La1 Mg1 Si1 (#12) by r2SCAN → Re εr at 633 nm wavelength 3.7, imaginary part of the dielectric function at 633 nm 20
LaPd2Sn2 (I4/mmm) by r2SCAN → Re εr at 633 nm wavelength -1.4, imaginary part of the dielectric function at 633 nm 11